{"formula": "orthorhombic MoNbB2", "sg": "#38", "xc": "r²SCAN+SOC", "unit cell volume [Å³]": 86.61, "number of atoms in the cell": 8}
{"formula": "CaAlCuS3", "sg": "Cmcm", "xc": "BEEF-vdW", "cell volume (Z = 4) [Å³]": 438.2}
{"formula": "tetragonal Pt3Si", "sg": "#82", "xc": "r2SCAN", "volume of the conventional unit cell [Å³]": 471.0, "number of formula units Z": 8}
{"formula": "tetragonal Bi2PbHg", "sg": "#123", "xc": "LDA", "cell volume V (Z = 1) [Å³]": 111.1}
{"formula": "tetragonal GaNiPt2", "sg": "#123", "xc": "MACE-MPA-0 (machine-learned potential)", "unit-cell volume [Å³]": 56.19, "number of formula units Z": 1}
{"formula": "trigonal GeSe2 (germanium(IV) selenide)", "sg": "#164", "xc": "rev-vdW-DF2", "cell volume (Z = 1) [Å³]": 68.83}
{"formula": "tetragonal CuTeI", "sg": "#91", "xc": "r²SCAN+rVV10", "conventional cell volume [Å³]": 350.5, "number of formula units Z": 4}
{"formula": "Ta2CTeSe", "sg": "P3m1", "xc": "r²SCAN+rVV10", "unit cell volume [Å³]": 92.00, "number of formula units Z": 1}
{"formula": "cubic Co4NbTi", "sg": "#216", "xc": "MACE-MPA-0 (machine-learned potential)", "cell volume (24 atoms) [Å³]": 303.9, "volume per atom [Å³]": 12.66}
{"formula": "monoclinic Hg3CdGe2Te8", "sg": "#5", "xc": "PBEsol", "cell volume [Å³]": 940.0, "number of formula units Z": 2, "volume per atom [Å³]": 33.57}
{"formula": "Ca6Mg2CN", "sg": "P4/mmm", "xc": "BLYP", "unit cell volume [Å³]": 269.2, "number of formula units Z": 1}
{"formula": "rhombohedral BiKO2", "sg": "#166", "xc": "PBEsol", "unit cell volume (hexagonal axes) [Å³]": 206.2, "number of formula units Z": 3}
{"formula": "rhombohedral GaLu3O6", "sg": "#148", "xc": "r2SCAN", "volume of the conventional unit cell (hexagonal axes) [Å³]": 765.3, "number of formula units Z": 6}
{"formula": "orthorhombic InCaBr3", "sg": "#63", "xc": "r²SCAN+rVV10", "unit cell volume (20 atoms) [Å³]": 634.0}
{"formula": "orthorhombic AgLi2AsSe4", "sg": "#31", "xc": "r2SCAN", "volume of the unit cell [Å³]": 390.2, "number of formula units Z": 2, "volume per atom [Å³]": 24.39}
{"formula": "monoclinic AuFeLa4", "sg": "#15", "xc": "r2SCAN", "volume of the unit cell (24 atoms) [Å³]": 716.4, "volume per atom [Å³]": 29.85}
{"formula": "rhombohedral FeRuBi2O6", "sg": "#146", "xc": "r2SCAN", "cell volume (hexagonal axes) [Å³]": 375.9, "number of formula units Z": 3}
{"formula": "W3S7O2", "sg": "Cmmm", "xc": "PET-MAD-S 1.6 (machine-learned potential)", "cell volume (24 atoms) [Å³]": 582.3}
{"formula": "cubic Zn4NbTi", "sg": "#216", "xc": "PBEsol", "unit-cell volume [Å³]": 345.7, "number of atoms in the cell": 24, "volume per atom [Å³]": 14.40}
{"formula": "orthorhombic Sc2Sr2Se5", "sg": "#46", "xc": "r2SCAN", "unit cell volume [Å³]": 1053, "number of atoms in the cell": 36}
{"formula": "rhombohedral K2ClBr", "sg": "#166", "xc": "LDA", "cell volume (hexagonal axes) [Å³]": 362.9, "number of formula units Z": 3}
{"formula": "orthorhombic CoW5", "sg": "#65", "xc": "PBEsol", "unit cell volume [Å³]": 179.5, "number of formula units Z": 2, "volume per atom [Å³]": 14.96}
{"formula": "tetragonal SnGa4Sb2Te", "sg": "#121", "xc": "PET-OMat-S (machine-learned potential)", "cell volume V [Å³]": 491.4, "number of atoms in the cell": 16, "volume per atom [Å³]": 30.71}
{"formula": "trigonal BeZnS2", "sg": "#156", "xc": "r2SCAN", "unit cell volume [Å³]": 136.1, "number of atoms in the cell": 8}